First-principles data

| compound | space group | system | method | Hill-averaged Poisson ratio | speed of sound (longitudinal, polycrystalline) [km/s] | isotropic aggregate V_S [km/s] | Debye temperature from elastic constants [K] |
|---|---|---|---|---|---|---|---|
| Ca₃MgN | Pm3̄m, #221 | - | DFT-PBEsol | 0.221 | 6.320 | 3.784 | 430.4 |
| Mo₆GaSb | Pm3̄, #200 | - | DFT-PBEsol | 0.288 | 6.267 | 3.417 | 455.0 |
| NbMo₄Co | F4̄3m, #216 | in the NbFe₄Co lattice | DFT-PBEsol | 0.402 | 8.038 | 3.254 | 482.5 |